* Mg4P6Sb12S [I-43m]: PBEsol cell volume V 1465 Å³, number of atoms in the cell 46, volume per atom 31.84 Å³